DFT results

According to DFT (r2SCAN), Rh5W3 (Amm2, no. 38) has an E above hull of 55 meV/atom, an E_coh per atom of 6.58 eV atom⁻¹, a total density of states (TDOS) at EF of 0.80 per eV per atom, a Sommerfeld parameter γ from the bare DOS at EF of 15.04 mJ/(mol K²), a ρ of 15.42 g/cm3 and an energy of formation including the spin-orbit interaction of -0.182 eV atom⁻¹.
According to r2SCAN+U+rVV10, CsBaMn2I8 (P-3) has an E above hull of 129 meV/atom, a total density of states (TDOS) at EF of 0.57 per eV per atom, a Sommerfeld parameter γ from the bare DOS at EF of 16.0 mJ/(mol K²), a ρ of 4.24 g/cm3 and an energy of formation including the spin-orbit interaction of -1.129 eV atom⁻¹.
According to DFT (r2SCAN), SrPt6B4 (P-3m1) has an E above hull of 35 meV/atom, an E_coh per atom of 6.00 eV atom⁻¹, a total density of states (TDOS) at EF of 0.27 per eV per atom, a Sommerfeld parameter γ from the bare DOS at EF of 6.9 mJ/(mol K²), a ρ of 12.49 g/cm3 and an energy of formation including the spin-orbit interaction of -0.458 eV atom⁻¹.
According to DFT (r2SCAN), Zn3Y2Sr (P4/mmm, no. 123) has an E above hull of 46 meV/atom, an E_coh per atom of 2.72 eV atom⁻¹, a total density of states (TDOS) at EF of 0.69 per eV per atom, a Sommerfeld parameter γ from the bare DOS at EF of 9.78 mJ/(mol K²) and a ρ of 5.20 g/cm3.
According to DFT (r2SCAN), Au2Ag5 (C2/c, no. 15) has an E above hull of 10 meV/atom, an E_coh per atom of 3.08 eV atom⁻¹, a total density of states (TDOS) at EF of 0.27 per eV per atom, a Sommerfeld parameter γ from the bare DOS at EF of 4.48 mJ/(mol K²), a ρ of 12.74 g/cm3 and an energy of formation including the spin-orbit interaction of -0.050 eV atom⁻¹.
According to DFT (r2SCAN), MgTi2Co2 (P4/mbm) has an E above hull of 184 meV/atom, an E_coh per atom of 4.25 eV atom⁻¹, a total density of states (TDOS) at EF of 0.60 per eV per atom, a Sommerfeld parameter γ from the bare DOS at EF of 7.10 mJ/(mol K²) and a ρ of 5.50 g/cm3.
At the r2SCAN+rVV10 level, CeYC2Cl2 (Cm) shows an E above hull of 26 meV/atom, an E_coh per atom of 5.96 eV atom⁻¹, a total density of states (TDOS) at EF of 0.37 per eV per atom, a Sommerfeld parameter γ from the bare DOS at EF of 5.22 mJ/(mol K²) and a ρ of 4.32 g/cm3.
At the DFT (r2SCAN) level, MnTiSb (P4/nmm, no. 129) shows an E above hull of 0.0 meV/atom, an E_coh per atom of 3.89 eV atom⁻¹, a total density of states (TDOS) at EF of 0.43 per eV per atom, a Sommerfeld parameter γ from the bare DOS at EF of 3.00 mJ/(mol K²), a ρ of 6.74 g/cm3 and an energy of formation including the spin-orbit interaction of -0.403 eV atom⁻¹.
According to DFT (r2SCAN), Al2Ga6Ca (Immm, no. 71) has an E above hull of 105 meV/atom, an E_coh per atom of 3.05 eV atom⁻¹, a total density of states (TDOS) at EF of 0.28 per eV per atom, a Sommerfeld parameter γ from the bare DOS at EF of 6.03 mJ/(mol K²) and a ρ of 4.85 g/cm3.
At the DFT (r2SCAN) level, Mn8La21C12Sb7 (Fm-3m, no. 225) shows an E above hull of 0.0 meV/atom, an E_coh per atom of 5.24 eV atom⁻¹, a total density of states (TDOS) at EF of 0.50 per eV per atom, a Sommerfeld parameter γ from the bare DOS at EF of 56.6 mJ/(mol K²), a ρ of 6.31 g/cm3 and an energy of formation including the spin-orbit interaction of -0.707 eV atom⁻¹.
According to DFT (r2SCAN), L12 SnPd3 has an E above hull of 0.0 meV/atom, an E_coh per atom of 4.39 eV atom⁻¹, a total density of states (TDOS) at EF of 0.21 per eV per atom, a Sommerfeld parameter γ from the bare DOS at EF of 1.96 mJ/(mol K²), a ρ of 11.35 g/cm3 and an energy of formation including the spin-orbit interaction of -0.495 eV atom⁻¹.
According to r2SCAN+rVV10, Ga5InAs4 (R3m, no. 160) has an E above hull of 61 meV/atom, an E_coh per atom of 3.30 eV atom⁻¹, a total density of states (TDOS) at EF of 0.08 per eV per atom, a Sommerfeld parameter γ from the bare DOS at EF of 1.8 mJ/(mol K²) and a ρ of 5.37 g/cm3.
According to r2SCAN+U, PdNi2Na3O6 (C2/m, no. 12) has an E above hull of 0.0 meV/atom, a total density of states (TDOS) at EF of 0.22 per eV per atom, a Sommerfeld parameter γ from the bare DOS at EF of 6.2 mJ/(mol K²) and a ρ of 5.20 g/cm3.
At the DFT (r2SCAN) level, Pd3PtAg (C2/m) shows an E above hull of 52 meV/atom, an E_coh per atom of 4.17 eV atom⁻¹, a total density of states (TDOS) at EF of 1.09 per eV per atom, a Sommerfeld parameter γ from the bare DOS at EF of 12.80 mJ/(mol K²), a ρ of 13.35 g/cm3 and an energy of formation including the spin-orbit interaction of -0.005 eV atom⁻¹.
According to DFT (r2SCAN), Zr4GeC2 (Cmcm) has an E above hull of 40 meV/atom, an E_coh per atom of 6.89 eV atom⁻¹, a total density of states (TDOS) at EF of 0.43 per eV per atom, a Sommerfeld parameter γ from the bare DOS at EF of 7.14 mJ/(mol K²) and a ρ of 6.69 g/cm3.
According to DFT (r2SCAN), Au2Si (C2/m, no. 12) has an E above hull of 72 meV/atom, an E_coh per atom of 3.78 eV atom⁻¹, a total density of states (TDOS) at EF of 0.31 per eV per atom, a Sommerfeld parameter γ from the bare DOS at EF of 2.22 mJ/(mol K²), a ρ of 13.1 g/cm3 and an energy of formation including the spin-orbit interaction of 0.037 eV atom⁻¹.
At the DFT (r2SCAN) level, Ti6O (Cmmm, no. 65) shows an E above hull of 22 meV/atom, an E_coh per atom of 5.28 eV atom⁻¹, a total density of states (TDOS) at EF of 0.70 per eV per atom, a Sommerfeld parameter γ from the bare DOS at EF of 11.62 mJ/(mol K²) and a ρ of 4.81 g/cm3.
According to DFT (r2SCAN), Ni3ZnSi2 (P6/mmm) has an E above hull of 31 meV/atom, an E_coh per atom of 4.54 eV atom⁻¹, a total density of states (TDOS) at EF of 0.48 per eV per atom, a Sommerfeld parameter γ from the bare DOS at EF of 6.78 mJ/(mol K²) and a ρ of 6.41 g/cm3.
At the DFT (r2SCAN) level, Ce2Ru3Ge5 (Ibam) shows an E above hull of 0.0 meV/atom, an E_coh per atom of 5.30 eV atom⁻¹, a total density of states (TDOS) at EF of 0.60 per eV per atom, a Sommerfeld parameter γ from the bare DOS at EF of 14.2 mJ/(mol K²) and a ρ of 8.64 g/cm3.
According to DFT (r2SCAN), Pt12NiCr3 (P4/mmm, no. 123) has an E above hull of 2 meV/atom, an E_coh per atom of 5.48 eV atom⁻¹, a total density of states (TDOS) at EF of 1.23 per eV per atom, a Sommerfeld parameter γ from the bare DOS at EF of 46.2 mJ/(mol K²), a ρ of 18.02 g/cm3 and an energy of formation including the spin-orbit interaction of -0.263 eV atom⁻¹.
According to DFT (r2SCAN), FeHfGe (P4/nmm, no. 129) has an E above hull of 12 meV/atom, an E_coh per atom of 5.51 eV atom⁻¹, a total density of states (TDOS) at EF of 0.53 per eV per atom, a Sommerfeld parameter γ from the bare DOS at EF of 3.72 mJ/(mol K²), a ρ of 10.66 g/cm3 and an energy of formation including the spin-orbit interaction of -0.546 eV atom⁻¹.
At the DFT (r2SCAN) level, GaZnZr4 (P4/mcc, no. 124) shows an E above hull of 20 meV/atom, an E_coh per atom of 4.86 eV atom⁻¹, a total density of states (TDOS) at EF of 0.99 per eV per atom, a Sommerfeld parameter γ from the bare DOS at EF of 14.04 mJ/(mol K²) and a ρ of 6.84 g/cm3.
According to DFT (r2SCAN), Pd5NiMn2 (I4/mmm, no. 139) has an E above hull of 43 meV/atom, an E_coh per atom of 4.26 eV atom⁻¹, a total density of states (TDOS) at EF of 0.65 per eV per atom, a Sommerfeld parameter γ from the bare DOS at EF of 12.32 mJ/(mol K²) and a ρ of 10.18 g/cm3.
According to DFT (r2SCAN), Pt5MnSc4 (P4/mmm, no. 123) has an E above hull of 26 meV/atom, an E_coh per atom of 5.96 eV atom⁻¹, a total density of states (TDOS) at EF of 0.46 per eV per atom, a Sommerfeld parameter γ from the bare DOS at EF of 10.9 mJ/(mol K²), a ρ of 11.69 g/cm3 and an energy of formation including the spin-orbit interaction of -1.157 eV atom⁻¹.
At the DFT (r2SCAN) level, Ni2Mg4Y (P42/mnm, no. 136) shows an E above hull of 90 meV/atom, an E_coh per atom of 2.99 eV atom⁻¹, a total density of states (TDOS) at EF of 0.56 per eV per atom, a Sommerfeld parameter γ from the bare DOS at EF of 9.17 mJ/(mol K²) and a ρ of 3.77 g/cm3.
According to DFT (r2SCAN), La5Co2Al3 (Cmcm) has an E above hull of 38 meV/atom, an E_coh per atom of 4.27 eV atom⁻¹, a total density of states (TDOS) at EF of 0.89 per eV per atom, a Sommerfeld parameter γ from the bare DOS at EF of 20.9 mJ/(mol K²) and a ρ of 5.82 g/cm3.
At the DFT (r2SCAN) level, Cu2Zr2GeSiAs2 (P-4m2, no. 115) shows an E above hull of 24 meV/atom, an E_coh per atom of 4.85 eV atom⁻¹, a total density of states (TDOS) at EF of 0.15 per eV per atom, a Sommerfeld parameter γ from the bare DOS at EF of 2.80 mJ/(mol K²) and a ρ of 7.09 g/cm3.
According to r2SCAN+U, FeCuLaCaO6 (Pc, no. 7) has an E above hull of 49 meV/atom, a total density of states (TDOS) at EF of 0.10 per eV per atom, a Sommerfeld parameter γ from the bare DOS at EF of 2.4 mJ/(mol K²) and a ρ of 5.86 g/cm3.
At the DFT (r2SCAN) level, GaMn2N (P63/mmc, no. 194) shows an E above hull of 35 meV/atom, an E_coh per atom of 3.94 eV atom⁻¹, a total density of states (TDOS) at EF of 0.43 per eV per atom, a Sommerfeld parameter γ from the bare DOS at EF of 4.00 mJ/(mol K²) and a ρ of 6.71 g/cm3.
At the DFT (r2SCAN) level, Y5Au2In (I4/mcm) shows an E above hull of 27 meV/atom, an E_coh per atom of 4.41 eV atom⁻¹, a total density of states (TDOS) at EF of 1.17 per eV per atom, a Sommerfeld parameter γ from the bare DOS at EF of 22.08 mJ/(mol K²), a ρ of 7.34 g/cm3 and an energy of formation including the spin-orbit interaction of -0.709 eV atom⁻¹.
At the DFT (r2SCAN) level, ScBiSbO6 (P-31c, no. 163) shows an E above hull of 108 meV/atom, an E_coh per atom of 4.85 eV atom⁻¹, a total density of states (TDOS) at EF of 0.30 per eV per atom, a Sommerfeld parameter γ from the bare DOS at EF of 6.30 mJ/(mol K²), a ρ of 6.73 g/cm3 and an energy of formation including the spin-orbit interaction of -1.912 eV atom⁻¹.
According to DFT (r2SCAN), Zn6AgNi5 (Cmmm, no. 65) has an E above hull of 38 meV/atom, an E_coh per atom of 3.10 eV atom⁻¹, a total density of states (TDOS) at EF of 0.29 per eV per atom, a Sommerfeld parameter γ from the bare DOS at EF of 8.0 mJ/(mol K²) and a ρ of 9.00 g/cm3.